Computed values

Rh3Ir4Pt2 in C2/m by DFT-r2SCAN -> g(E_F) 1.15 per eV per atom
CaLaAu2Sb2 in No. 194 by r2SCAN+rVV10 -> g(E_F) 0.34 per eV per atom
La4Ni3FeO12 in No. 2 by r2SCAN+U -> g(E_F) 0.13 per eV per atom
YZrRu6B4 in No. 47 by DFT-r2SCAN -> g(E_F) 0.73 per eV per atom
Mg3Ir2In3 in No. 189 by DFT-r2SCAN -> g(E_F) 0.37 per eV per atom
LiLuSn in No. 186 by DFT-r2SCAN -> g(E_F) 0.17 per eV per atom
Mo3S4 in No. 2 by DFT-r2SCAN -> g(E_F) 0.27 per eV per atom
Zr2CoBi in No. 11 by DFT-r2SCAN -> g(E_F) 0.56 per eV per atom
Mn2Ni2IrPtAl2 in No. 115 by DFT-r2SCAN -> g(E_F) 0.45 per eV per atom
RhCu5Au2 in No. 139 by DFT-r2SCAN -> g(E_F) 0.26 per eV per atom
Heusler PrCu2In by DFT-r2SCAN -> g(E_F) 0.32 per eV per atom
ScIr6Ga5 in No. 71 by DFT-r2SCAN -> g(E_F) 0.28 per eV per atom
LaAu2Bi in No. 194 by r2SCAN+rVV10 -> g(E_F) 0.24 per eV per atom
SrMgIn3 in No. 119 by DFT-r2SCAN -> g(E_F) 0.23 per eV per atom
ScMgCo in I4mm by DFT-r2SCAN -> g(E_F) 0.44 per eV per atom
Ti8C3N4 in No. 12 by DFT-r2SCAN -> g(E_F) 0.26 per eV per atom
Ce2PaO6 in Immm by DFT-r2SCAN -> g(E_F) 0.52 per eV per atom
Ti2Nb4Zn3C3 in No. 15 by DFT-r2SCAN -> g(E_F) 0.56 per eV per atom
Sc4NiIrCu2 in No. 166 by DFT-r2SCAN -> g(E_F) 0.57 per eV per atom
Cu3Si (tricopper silicide) in No. 194 by DFT-r2SCAN -> g(E_F) 0.25 per eV per atom
CaYCu2Ga4 in No. 38 by DFT-r2SCAN -> g(E_F) 0.25 per eV per atom
Zr2Co12Si7 in P-6 by DFT-r2SCAN -> g(E_F) 0.58 per eV per atom
MgRhPd2B in P4/mmm by DFT-r2SCAN -> g(E_F) 0.045 per eV per atom
Y10RhAl3 in No. 194 by DFT-r2SCAN -> g(E_F) 0.89 per eV per atom